{"formula": "Li3 Mo1 O4", "sg": "Pmmn", "case": "(0 0 1) surface plane", "xc": "r2SCAN", "surface energy [J/m²]": 0.4}